Computed values

crystal; symmetry; system; theory; remark; result
Ra2La2NiW2O12; R-3m; -; r²SCAN+U; -; "electron effective mass in the ab plane 1.9 m₀; m_e* along c 11 m₀"
Ba3NF3; P21/m; (100) surface; DFT (r2SCAN); -; E_surf 0.3 J/m^2
PdPt2; I4/mmm; -; DFT (r2SCAN); -; "d_NN(Pd–Pd) 2.77 Å; d_NN(Pt–Pt) 2.77 Å"
In4Sn3O12; P1; interstitial H; hybrid DFT (HSE06); -; "(0/+1) defect level above the top of the valence band 2.75 eV; (0/+1) defect level below the bottom of the conduction band 0.00 eV"
D019 YMg3; P6_3/mmc; -; DFT (r2SCAN); -; formation enthalpy -0.1 eV per atom
tetragonal GdYSe2F2; P4mm; -; DFT (r2SCAN); -; "EFG tensor eigenvalue V_zz for F -0.79 ×10²¹ V/m²; EFG asymmetry parameter η at the F site 0.84"
PbSe(110)/cubic ZnS(110); -; -; r²SCAN+rVV10; -; "work per unit area to separate the interface into two free surfaces 0.370 J/m^2; shortest distance across the interface 2.50 Å; interfacial dipole shift -0.924 eV"
a-Si0.8Mg0.2O1.8 on InGaP2; -; -; dielectric-dependent PBE0; "a learned potential made the glass; this method failed its lab check"; computed insulator bandgap E_g 8.707 eV
orthorhombic La2Rh3Si5 (lanthanum rhodium silicide); Ibam; -; DFT (r2SCAN); -; DOS(E_F) 0.49 per eV per atom
amorphous strontium-titanium-oxygen (20 at.% Sr, 20 at.% Ti and 60 at.% O); -; C_i center, mean over sites; hybrid DFT (HSE06); "this method missed its lab check; a learned potential made the glass; only 1 of 6 sites gave a value"; "vertical trap level above the valence band edge for q = -2 → -3 5.67 eV; energy separation from the vertical -2 → -3 level up to the conduction band edge -0.66 eV"
Ag2CuZnCl6; P1; -; hybrid DFT (HSE06); -; computed E_g (direct) 1.69 eV
Rb5Ce2Br12; C2/m; -; r²SCAN+U; -; transport spin polarization P_t 100 %
tetragonal Hf3Pt4Bi2Sb2 (hafnium platinum bismuth antimonide); I-42m; -; r²SCAN+SOC; The undoped crystal's own electrons and holes change the coefficient by 10 μV/K or more up to 10¹⁸ per cm³ at 600 K and up to 10¹⁹ at 900 K, and the second set's often at heavier doping and lower temperature too. Those values, of which some even have their sign reversed, hang on the gap, and on giving electrons and holes the same relaxation time. HSE06 gives these bands a gap of 0.71 eV; "intrinsic carrier concentration at 300 K 3.7e+14 cm^-3; intrinsic carrier concentration at 600 K 2.4e+17 cm^-3; intrinsic carrier concentration at 900 K 3e+18 cm^-3"
tetragonal CaZrMn4Si4 (calcium zirconium manganese silicide); P4/mmm; Ta_Zr center, 1 in 4; r²SCAN+rVV10; -; "density of states N(E) averaged over approximately E_F ± 0.4 eV 0.442 states/eV per atom; spin polarisation in the vicinity of the Fermi level -29.77 %; total spin moment per cell 35.96 μ_B; max. atomic spin moment m_s 2.462 μ_B"
cubic Fr2KSbI6; Fm-3m; -; r²SCAN+rVV10; -; "distance to the convex hull 59 meV atom⁻¹; ρ 4.63 g/cm^3; E_form (SOC) -1.152 eV per atom"
tetragonal Ca-Zn-Al compound CaZn2Al2; I4/mmm; -; DFT (r2SCAN); -; "percent a-axis strain at 1% volumetric strain 0.36; Δc/c_0 in percent at a ΔV/V_0 of 1% 0.27"